First-principles data

[DFT (r2SCAN)] a-Fe76Si13B11 (remark: a learned potential made the glass): harmonic lattice specific heat CV at 100 K = 0.238 J g⁻¹ K⁻¹, harmonic lattice specific heat CV at 150 K = 0.339 J g⁻¹ K⁻¹, harmonic lattice specific heat CV at 200 K = 0.399 J g⁻¹ K⁻¹, harmonic lattice specific heat CV at 250 K = 0.435 J g⁻¹ K⁻¹, harmonic lattice specific heat CV at 300 K = 0.458 J g⁻¹ K⁻¹, harmonic lattice specific heat CV at 400 K = 0.485 J g⁻¹ K⁻¹
[r²SCAN+rVV10] melt-quenched amorphous SiO2-Al2O3-ZrO2 (molar ratio 67.1:22:11) (remark: a learned potential made the glass): harmonic lattice specific heat CV at 500 K = 0.907 J g⁻¹ K⁻¹, harmonic lattice specific heat CV at 600 K = 0.962 J g⁻¹ K⁻¹